{"formula": "Ir2HfIn intermetallic", "sg": "I4/mmm", "xc": "r2SCAN", "unit cell volume [Å³]": 134.8, "number of formula units Z": 2}
{"formula": "Mg3CdTa2O9 (magnesium cadmium tantalum oxide)", "sg": "P3c1", "xc": "r2SCAN", "unit cell volume (Z = 2) [Å³]": 337.5, "volume per atom [Å³]": 11.25}